r2SCAN meta-GGA gives CuPt4 (space group I4/m) a unit-cell volume (Z = 2) of 146.3 Å³ and a volume per atom of 14.63 Å³.
DFT (PBEsol) gives HfZrO4 (space group Pmn21) a unit-cell volume (12 atoms) of 150.4 Å³ and a volume per atom of 12.53 Å³.
PET-OMAD-S (machine-learned potential) predicts that GaAl2P3 (space group I-4m2) has a unit-cell volume of 244.2 Å³ and a number of formula units Z of 2.
r2SCAN meta-GGA gives MgSiS4 (space group C2/m) a unit-cell volume (24 atoms) of 504.5 Å³.